{"formula": "BeAl2C2", "sg": "P63/mmc", "xc": "r2SCAN", "net magnetization [μB/atom]": 0.0}
{"formula": "C8H18N2O12Se2V2", "sg": "P-1", "xc": "HSE06", "computed minimum vertical gap between the valence and conduction bands [eV]": 3.96}
{"formula": "PtTe2", "sg": "Cmcm", "xc": "r2SCAN+rVV10", "absorption cross section per unit volume of a small sphere in water from 400 to 700 nm [μm²/μm³]": 14, "absorption cross section per unit volume of a small sphere in water from 700 to 1350 nm [μm²/μm³]": 2.6}
{"formula": "LaPtAu4", "sg": "R3m", "xc": "r2SCAN", "compression modulus [GPa]": 134}
{"formula": "Rh4Sc4Y3", "sg": "Immm", "xc": "r2SCAN", "D(E_F) [per eV per atom]": 0.67}
{"formula": "film of In (101) (I4/mmm) on BP (111)B (F-43m), fit 2", "xc": "r2SCAN+rVV10 with HSE06 band edges", "remark": "this method failed a lab check: a barrier's change between two metals on one substrate", "electron barrier height [eV]": 1.29, "hole barrier height [eV]": 0.659}
{"formula": "ZnTa4GeC2", "sg": "P-6m2", "xc": "r2SCAN", "Fermi-level DOS projected onto Ta 5d orbitals (per eV per Ta atom)": 0.61, "Fermi-level DOS projected onto Zn 3d orbitals (per eV per Zn atom)": 0.020, "Fermi-level DOS projected onto Ge 4s orbitals (per eV per Ge atom)": 0.008, "Fermi-level DOS projected onto Ge 4p orbitals (per eV per Ge atom)": 0.47, "Fermi-level DOS projected onto C 2p orbitals (per eV per C atom)": 0.053}
{"formula": "C11H16N2O6Zn", "sg": "P1", "xc": "r2SCAN+rVV10", "elastic modulus c11 [GPa]": 39.7, "elastic modulus c12 [GPa]": 19.5, "elastic modulus c13 [GPa]": 25.6, "elastic modulus c22 [GPa]": 32.5, "elastic modulus c23 [GPa]": 20.4, "elastic modulus c33 [GPa]": 118}
{"formula": "BaLaCuS3", "sg": "Pnma", "case": "at 300 K", "xc": "r2SCAN", "κ_lat (a axis) [W/m-K]": 1.8, "lattice thermal conductivity along the b axis [W/m-K]": 2.2, "phonon thermal conductivity parallel to c [W/m-K]": 1.7}
{"formula": "AlRhFeTi", "sg": "F-43m", "xc": "r2SCAN", "mean Ti on-site force constant [N/m]": 214, "mean Fe on-site force constant [N/m]": 189, "mean Rh on-site force constant [N/m]": 245, "mean Al on-site force constant [N/m]": 172}
{"formula": "TiLa3O6", "sg": "F-43m", "xc": "r2SCAN+U", "ΔH_f [eV/atom]": -3.3}
{"formula": "Pd7Er3P4", "sg": "C2/m", "xc": "r2SCAN", "remark": "metallic, and in good metals electrons carry most of the heat", "Pugh ratio (K/G)": 2.61, "longitudinal wave velocity [km s⁻¹]": 4.74, "sound velocity v_T (shear mode) [km s⁻¹]": 2.39, "v_m [km s⁻¹]": 2.68, "T_D [K]": 314, "minimum phonon thermal conductivity [W/m-K]": 0.82}
{"formula": "Sn2InMgSr", "sg": "I-4m2", "xc": "r2SCAN", "Fermi-level DOS projected onto Sr 4d orbitals (per eV per Sr atom)": 0.23, "Fermi-level DOS projected onto In 5s orbitals (per eV per In atom)": 0.073, "Fermi-level DOS projected onto In 5p orbitals (per eV per In atom)": 0.21, "Fermi-level DOS projected onto Sn 5s orbitals (per eV per Sn atom)": 0.057, "Fermi-level DOS projected onto Sn 5p orbitals (per eV per Sn atom)": 0.43}
{"formula": "TaSi2", "sg": "P3212", "case": "substitutional Li impurity at the Ta site (Li_Ta), site fraction 1/9", "xc": "HSE06", "substitution energy [eV]": 2.6}
{"formula": "LaAgOTe", "sg": "P4/nmm", "xc": "r2SCAN", "centroid of the Ag-projected phonon DOS [1/cm]": 73, "centroid of the La-projected phonon DOS [1/cm]": 125, "centroid of the O-projected phonon DOS [1/cm]": 340, "centroid of the Te-projected phonon DOS [1/cm]": 100}
{"formula": "Ag6BiSbS4Se4", "sg": "P1", "xc": "r2SCAN", "ΔH_f [eV/atom]": -0.1}
{"formula": "Hf3Ba2Se8", "sg": "C2/m", "xc": "r2SCAN+rVV10", "elastic modulus c46 [GPa]": 3.3}
{"formula": "In5As3Sb2", "sg": "R3m", "xc": "PBEsol", "frequency of the lowest Γ-point optical mode (negative values denote imaginary frequencies) [1/cm]": 25.42, "direction-averaged lattice contribution to the thermal conductivity at room temperature [W/m-K]": 8.976, "in-plane (⊥ c) lattice thermal conductivity at room temperature [W/m-K]": 9.330, "average lattice thermal conductivity of the isotopically pure crystal at room temperature [W/m-K]": 9.003}
{"formula": "211 MAX phase AlV2C", "case": "element: O", "xc": "the filling of voids (a learned potential's choice of filling)", "oxygen atoms accommodated per host formula unit": 2}
{"formula": "GaNi3LaB", "sg": "P-31m", "case": "neutral Ga-site vacancy (V_Ga), calculated in a cell of 36 atoms", "xc": "r2SCAN", "DOS near E_F (about ±0.4 eV) [states/eV per atom]": 0.541}
{"formula": "BiCsTeO6", "sg": "P312", "xc": "r2SCAN", "ΔH_f [eV/atom]": -1.2}
{"formula": "Na2CaSnSTe3", "sg": "Cm", "case": "+3% biaxial strain in the (100) plane, other dimensions held", "xc": "r2SCAN", "average nearest-neighbor distance ⟨d_NN⟩ [Å]": 2.703, "minimum distance from S to its nearest neighbors [Å]": 2.452, "maximum distance from S to its first-shell neighbors [Å]": 2.821}
{"formula": "NaBH4", "sg": "P42/nmc", "case": "substitutional Mg impurity at the Na site (Mg_Na), in equilibrium with the host's decomposition products", "xc": "r2SCAN with HSE06 band edges", "remark": "further charges may be stable", "formation energy in the +1 charge state with the Fermi level at the valence band maximum [eV]": -3.09, "formation energy in the 0 charge state with the Fermi level at the valence band maximum [eV]": 3.08, "formation energy in the -1 charge state with the Fermi level at the valence band maximum [eV]": 9.19}
{"formula": "CuMg4O5", "sg": "P-1", "xc": "r2SCAN+U+rVV10", "density ρ [g cm⁻³]": 4.31}